Calculated properties

Y5Cr2C7 (space group Cmmm)
functional: DFT (r2SCAN)
energy above the ground-state hull: 50 meV atom⁻¹
cohesive energy per atom: 6.14 eV per atom
total density of states (TDOS) at EF: 0.29 per eV per atom
band value of the electronic specific heat coefficient: 9.5 mJ/(mol K²)
density: 5.31 g/cm3

Zr8Ni21 (space group P-1)
functional: DFT (r2SCAN)
energy above the ground-state hull: 31 meV atom⁻¹
cohesive energy per atom: 5.35 eV per atom
total density of states (TDOS) at EF: 0.67 per eV per atom
band value of the electronic specific heat coefficient: 46.1 mJ/(mol K²)
density: 8.47 g/cm3
experiment: Sommerfeld coefficient = 72 mJ/(mol K²) (Ni21Zr8 type)